Simulation summary

Compound & Space group & Case & Theory & Frequency below which heat is carried (50%) [cm-1] & Frequency below which heat is carried (90%) [cm-1] \\
\hline
CuIn3P2Te2 & P-4m2 & at 300 K & r2SCAN+rVV10 & 39 & 81 \\
Ca3LaRhO6 & R-3c & at 300 K & r²SCAN & 74 & 288 \\
monoclinic NiFe2P2O8 & No. 14 & at T = 600 K & r2SCAN+U & 68 & 168 \\
alpha-NaFeO2-type HfSrN2 & No. 166 & at T = 300 K & r²SCAN & 108 & 209 \\
Bi4Ti3O12 & Cc & at 300 K & r²SCAN & 103 & 461 \\
tetragonal AlNb2 & No. 136 & at T = 300 K & r²SCAN & 80 & 129 \\
tetragonal Zn2CdMg2Te5 & No. 119 & at T = 300 K & r2SCAN+rVV10 & 31 & 74 \\
orthorhombic BaP & No. 61 & at T = 600 K & r2SCAN+rVV10 & 37 & 75 \\
perovskite TcCaO3 & - & at T = 300 K & r²SCAN & 92 & 254 \\
rhombohedral In2MgN2 & No. 166 & at T = 600 K & r²SCAN & 69 & 159 \\
tetragonal Zr2La2O5S2 & No. 139 & at T = 300 K & r²SCAN & 62 & 226 \\
Rb2GeS3 & C2/m & at 300 K & r2SCAN+rVV10 & 33 & 84 \\
monoclinic Sr3P3N7 & No. 13 & at T = 600 K & r²SCAN & 62 & 543 \\
InAl3Te4 & P63mc & at 600 K & r2SCAN+rVV10 & 52 & 87 \\
orthorhombic PtPdS2 & No. 53 & at T = 300 K & r²SCAN & 58 & 112 \\
hexagonal CuHo3SiS7 & No. 173 & at T = 600 K & r²SCAN & 38 & 98 \\
orthorhombic CaSr2O3 & No. 70 & at T = 600 K & r²SCAN & 51 & 121 \\
cubic RhAsS & No. 198 & at T = 300 K & r²SCAN & 88 & 147 \\
NaBa3RuO6 & R-3c & at 600 K & r²SCAN & 47 & 146 \\
triclinic MnZn2SbO6 & No. 1 & at T = 300 K & r2SCAN+U & 60 & 188 \\
orthorhombic Y4O4S3 & No. 38 & at T = 300 K & r²SCAN & 73 & 231 \\
tetragonal BeMgTe2 & No. 122 & at T = 600 K & r2SCAN+rVV10 & 48 & 99 \\
trigonal HfZnN2 & No. 156 & at T = 300 K & r²SCAN & 70 & 167 \\
cubic ordered Cd0.25Zn0.75Se & No. 215 & at T = 300 K & r²SCAN & 35 & 95 \\